According to PBEsol with spin–orbit coupling, tetragonal YTe2 [P4/nmm, tetragonal] has a Fermi velocity v_F (rms) of 1.12 ×10⁶ m/s, a ħω_ln of 9.2 meV, a coupling-weighted RMS phonon energy of 11 meV, an electron-phonon coupling constant λ times mean square phonon energy of 53 meV², a λ-weighted median phonon energy of 9.5 meV and a maximum phonon energy of 22 meV.